According to r2SCAN, EuRu2As2 [No. 139] (remark: metallic, and in good metals electrons carry most of the heat) has a longitudinal sound speed of 4.07 km/s, a transverse sound speed of 2.36 km/s, a mean sound speed of 2.62 km/s, a Debye temperature of 293 K and a minimum lattice thermal conductivity of 0.69 W/(m K).